Simulation summary

HfNbS2Te2 (No. 10) by r²SCAN+D3(BJ) -> conventional cell volume (Z = 1) 147.5 Å³
Sc2O2ClF (No. 59) by HSE06+D3 -> conventional cell volume 175.3 Å³, number of formula units Z 2
CdZnCl2Br2 (No. 8) by PET-MAD-S 1.6+D3(BJ) (machine-learned potential) -> conventional cell volume 299.5 Å³, number of formula units Z 2
C4H9Cl2F3O3PSSb (P21/c) by r²SCAN+D3(BJ)-ATM (remark: doubtful: the cell isn't fully relaxed) -> conventional cell volume (Z = 4) 1287 Å³
NaInGa4Se8 (P-42m) by BLYP -> conventional cell volume 425.0 Å³, number of atoms in the cell 14
MgSc2Ga (No. 225) by DFT-r2SCAN -> conventional cell volume 323.0 Å³, number of atoms in the cell 16
SrAuSi2P3 (No. 11) by optB88-vdW -> conventional cell volume (Z = 2) 315.9 Å³
CoRh6Ga (No. 12) by DFT-r2SCAN -> conventional cell volume (16 atoms) 215.5 Å³
ScPdIn2 (Cmcm) by MACE-MPA-0 (machine-learned potential) -> conventional cell volume (Z = 4) 335.1 Å³
Zr3MnIn6 (No. 6) by DFT-r2SCAN -> conventional cell volume (10 atoms) 216.2 Å³
GeSc4Te7 (P-3m1) by DFT (LDA) -> conventional cell volume (12 atoms) 326.9 Å³
Rb2Pu3VO12 (No. 1) by DFT-r2SCAN -> conventional cell volume (Z = 1) 330.8 Å³
YTi2Al6 (No. 191) by DFT (LDA) -> conventional cell volume 151.5 Å³, number of atoms in the cell 9
K5CoO4 (No. 31) by PBE+U -> conventional cell volume (Z = 2) 400.6 Å³
K4NiCo2O6 (No. 12) by PBE+U -> conventional cell volume (Z = 2) 449.5 Å³, volume per atom 17.29 Å³
Sc5InN6 (C2/m) by PET-OMAD-S (machine-learned potential) -> conventional cell volume 272.9 Å³, number of formula units Z 2
Pb3CdTe4 (No. 74) by DFT-r2SCAN -> conventional cell volume 1066 Å³, number of formula units Z 4
CuPd4O5 (No. 40) by r²SCAN+U -> conventional cell volume 486.0 Å³, number of atoms in the cell 40, volume per atom 12.15 Å³
SrC2-II (C2/c) by DFT-r2SCAN -> conventional cell volume 231.2 Å³, number of formula units Z 4
YSc12Zr6Pt45 (No. 160) by DFT-r2SCAN -> conventional cell volume (hexagonal axes, Z = 3) 3143 Å³
La6CoSn2 (No. 189) by r²SCAN+rVV10 -> conventional cell volume 272.3 Å³, number of formula units Z 1, volume per atom 30.26 Å³
ZrPt8 (I4/mmm) by MACE-MPA-0 (machine-learned potential) -> conventional cell volume 290.1 Å³, number of formula units Z 2
ordered Cs0.5Rb0.5CaAs (No. 99) by MACE-MPA-0 (machine-learned potential) -> conventional cell volume 214.4 Å³, number of atoms in the cell 6, volume per atom 35.73 Å³
(H3O)Br·H2O (No. 8) by r²SCAN+rVV10 -> conventional cell volume (16 atoms) 168.3 Å³
HfZrMoS6 (No. 149) by DFT (LDA) -> conventional cell volume (9 atoms) 168.0 Å³, volume per atom 18.67 Å³
KSbO2 (No. 15) by DFT-PBEsol -> conventional cell volume 297.0 Å³, number of formula units Z 4
ScZrRhCu (F-43m) by DFT (LDA) -> conventional cell volume (Z = 4) 261.1 Å³
lithium aluminum disulfide (LiAlS2) (No. 122) by DFT-PBEsol -> conventional cell volume (Z = 4) 313.0 Å³
Ru3IrNi2 (P3m1) by BEEF-vdW -> conventional cell volume 79.58 Å³, number of formula units Z 1
LaBiIrO6 (No. 2) by DFT-r2SCAN -> conventional cell volume 229.5 Å³, number of formula units Z 2
In3Al2As2Sb3 (No. 44) by PET-MAD-S 1.6 (machine-learned potential) -> conventional cell volume 596.7 Å³, number of formula units Z 2
Ga4Al2PSb5 (No. 156) by SG4 -> conventional cell volume (Z = 1) 326.3 Å³